According to MACE-MPA-0 (machine-learned potential), δ-WN (P-6m2) has a volume of the conventional unit cell (2 atoms) of 19.68 Å³ and a volume per atom of 9.838 Å³.
At the r2SCAN meta-GGA level, InAl2SbAs2 (Immm) shows a volume of the conventional unit cell (12 atoms) of 262.5 Å³.
According to r2SCAN meta-GGA, Y2InCu3O6 (C2/m) has a volume of the conventional unit cell (24 atoms) of 355.4 Å³ and a volume per atom of 14.81 Å³.
At the TM level, SrRh2O6 (P-31m) (remark: doubtful) shows a volume of the conventional unit cell (Z = 1) of 123.8 Å³ and a volume per atom of 13.76 Å³.
At the r2SCAN meta-GGA level, Ga3AlN2As2 (Cmm2) shows a volume of the conventional unit cell of 259.9 Å³ and a number of formula units Z of 2.
At the SevenNet-0 (machine-learned potential) level, Mn3AuN (P-4m2) (remark: doubtful) shows a volume of the conventional unit cell (Z = 1) of 61.57 Å³.
At the PET-OMat-S (machine-learned potential) level, B5N4P (I-4) shows a volume of the conventional unit cell of 140.4 Å³ and a number of formula units Z of 2.
According to r2SCAN+U, Cr2Ti3Nb(PO4)6 (P1) has a volume of the conventional unit cell (36 atoms) of 457.6 Å³ and a volume per atom of 12.71 Å³.
At the rigid-ion Morse (force field) level, ZrSiO4 (F-43m) shows a volume of the conventional unit cell (24 atoms) of 585.0 Å³ and a volume per atom of 24.38 Å³.
At the r2SCAN+rVV10 level, CdSnSe2 (P4mm) shows a volume of the conventional unit cell of 109.2 Å³, a number of formula units Z of 1 and a volume per atom of 27.30 Å³.
According to PET-OMAD-S (machine-learned potential), hexagonal WO3 (P6/mmm) has a volume of the conventional unit cell (Z = 3) of 180.6 Å³.
At the PET-MAD-S 1.6 (machine-learned potential) level, VWN (P4/nmm) shows a volume of the conventional unit cell (6 atoms) of 65.92 Å³.
At the r2SCAN+rVV10 level, Hf2ZrSnSe8 (C2/m) shows a volume of the conventional unit cell (Z = 2) of 618.5 Å³.
According to r2SCAN+SOC, Al2PSb (Cm) has a volume of the conventional unit cell of 393.5 Å³, a number of atoms in the cell of 16 and a volume per atom of 24.60 Å³.
At the PET-OMAD-S (machine-learned potential) level, zinc-blende SiGe shows a volume of the conventional unit cell of 169.6 Å³, a number of atoms in the cell of 8 and a volume per atom of 21.20 Å³.
According to DFT (PBEsol), CaAlPO (P63mc) has a volume of the conventional unit cell (Z = 2) of 138.3 Å³.